First-principles data

formula, symmetry, system, functional, calculated fundamental band gap from G₀W₀ [eV], lab value
radium zinc oxide RaZn3O4, "P2/c, No. 13", -, G0W0@r²SCAN, 3.55, -
germanium ditelluride (GeTe2), "Fdd2, No. 43", against: water, G0W0@r²SCAN, 1.47, "GeTe2 (cubic): optical gap 0.7 eV (film, annealed at 200 °C, crystallised, some Te-Te bonds, Tauc plot)"
lead zirconium oxide PbZrO4, "P2/c, No. 13", -, G0W0@r²SCAN, 3.39, -